DFT results

According to r2SCAN+rVV10, Sr<sub>2</sub>Y<sub>2</sub>CP<sub>2</sub> in I4/mmm has a net moment of 0.00 μB/formula unit.

According to r2SCAN+rVV10, GaSO3Cl2F in Cm has a net moment of 0.00 μB/formula unit.

According to r2SCAN+rVV10, Pb<sub>2</sub>CuO<sub>3</sub> in Ibam has a net moment of 0.00 μB/formula unit.

At the AM05 level, A15 Cr<sub>3</sub>Si shows a net moment of 0.00 μB/formula unit.

According to r2SCAN+rVV10, Ba<sub>3</sub>Sb<sub>2</sub>S<sub>7</sub> in C2/c has a net moment of 0.00 μB/formula unit.

At the r2SCAN meta-GGA level, YV<sub>5</sub>Co<sub>3</sub> in P-3m1 (remark: the magnetic order is undecided) shows a net moment of 2.73 μB/formula unit.

At the GGA-PBE level, Mg<sub>6</sub>Pd in Cmcm shows a net moment of 0.00 μB/formula unit.

According to r2SCAN meta-GGA, WSbAsO6 in Pc has a net moment of 0.00 μB/formula unit.

At the r2SCAN+U level, Fe2Mo3O8 in Cmc21 shows a net moment of 0.00 μB/formula unit.

At the r2SCAN meta-GGA level, Rb<sub>2</sub>PtHg in Fm-3m shows a net moment of 0.00 μB/formula unit.

At the BLYP level, wolframite-type FeVO<sub>4</sub> (remark: other calculations of this phase find no net moment) shows a net moment of 4.96 μB/formula unit.

According to r2SCAN meta-GGA, TlCuAlF<sub>6</sub> in C2 has a net moment of 1.00 μB/formula unit.